DFT results

At the OFR2 level, WGaAl2 (space group I4/mmm, no. 139) shows an energy of formation of -0.05 eV/atom.